Simulation summary

With r2SCAN, we obtain for Ti2NbPd in Fm-3m (remark: the magnetic order is undecided) a magnetic moment of 0.04 μB per atom. With HSE06, we obtain for a lithium interstitial defect in amorphous zirconium-silicon-oxygen (16.7 at.% Zr, 16.7 at.% Si and 66.7 at.% O) (arithmetic mean over sites) (remark: this method failed its lab check; a learned potential made the glass; the carrier often lies away from the defect) a (0/+) level relative to the valence band maximum of 4.77 eV and a (0/+) level's depth below the conduction band minimum of 0.80 eV.